Simulation summary

Mg₂CrH₆ [Fm3̄m] by DFT-r2SCAN -> ⟨q_Bader⟩(Mg) 1.68 e, ⟨q_Bader⟩(Cr) 0.73 e, ⟨q_Bader⟩(H) -0.68 e
HgZnTe₂ [Pmn2₁] by r²SCAN+rVV10 -> ⟨q_Bader⟩(Hg) 0.17 e, ⟨q_Bader⟩(Zn) 0.60 e, ⟨q_Bader⟩(Te) -0.38 e